Calculated properties

compound, space group, system, theory, remark, result
Ba3Nb2O7, I4/mmm, -, r2SCAN, -, isochoric heat capacity (50 K) 52 J/(mol K); isochoric heat capacity (100 K) 120 J/(mol K); isochoric heat capacity (200 K) 209 J/(mol K); isochoric heat capacity (298 K) 250 J/(mol K); isochoric heat capacity (600 K) 284 J/(mol K); isochoric heat capacity (1000 K) 294 J/(mol K)
tetragonal Ti-Au compound Ti3Au5, P4/mmm, +2.25% shear strain between [001] and [100], PBEsol+DMFT, -, electronic heat capacity coefficient γ 26.056 mJ/(mol K²)
orthorhombic magnesium palladium rhodium oxide (MgPdRh2O6), Cmmm, -, r2SCAN, -, energy above hull 60 meV/atom; cohesive energy 4.60 eV/atom; states at Fermi level 0.40 per eV per atom; unenhanced Sommerfeld coefficient 9.4 mJ/(mol K²); density 6.55 g/cm³
orthorhombic Te2SO7, Pmn21, -, r2SCAN+rVV10, -, isochoric heat capacity (50 K) 39 J/(mol K); isochoric heat capacity (100 K) 85 J/(mol K); isochoric heat capacity (200 K) 141 J/(mol K); isochoric heat capacity (298 K) 175 J/(mol K); isochoric heat capacity (600 K) 222 J/(mol K); isochoric heat capacity (1000 K) 238 J/(mol K)
orthorhombic Fe-Ru-Al compound FeRuAl4, Cmmm, -, PBEsol+DMFT, -, electronic heat capacity coefficient γ 1.890 mJ/(mol K²)
orthorhombic V-Co-Pd compound V2CoPd6, Fmmm, -, r2SCAN, -, energy above hull 23 meV/atom; cohesive energy 4.52 eV/atom; states at Fermi level 0.67 per eV per atom; unenhanced Sommerfeld coefficient 14.22 mJ/(mol K²); density 10.36 g/cm³
amorphous Al66Nb27Hf7 oxide, -, -, r2SCAN+rVV10, a learned potential made the glass, vibrational entropy at 300 K 1.84 k_B per atom; zero-point energy 83.2 meV/atom
orthorhombic ScSbO4, Cmmm, -, r2SCAN, -, lowest optical phonon at the zone centre (negative if imaginary) 122.9 cm⁻¹; mean linear thermal expansion coefficient at 300 K 3.625 10⁻⁶/K; mean Grüneisen parameter at 300 K 0.808; heat capacity at constant pressure at 300 K 109.44 J/(mol K); entropy at 298.15 K 97.32 J/(mol K)